Task: estimate the r2SCAN result for Ca₂Ni₃PdP₄ (P-4m2).
Answer: electric field gradient (EFG) V_zz at calcium nuclei 0.26 ×10²¹ V/m², EFG asymmetry parameter η at the Ca site 0.01, magnitude of e²qQ/h at the Ca site 0.259 MHz and highest Ca NQR frequency 0.055 MHz

Q: What does r2SCAN give for BiNbO4 (Pnna)?
A: The electric field gradient (EFG) V_zz at bismuth nuclei is -48.3 ×10²¹ V/m², the EFG asymmetry parameter η at the Bi site is 0.35, the magnitude of e²qQ/h at the Bi site is 493 MHz, the highest Bi NQR frequency is 81.4 MHz, the electric field gradient (EFG) V_zz at niobium nuclei is 2.85 ×10²¹ V/m² and the EFG asymmetry parameter η at the Nb site is 1.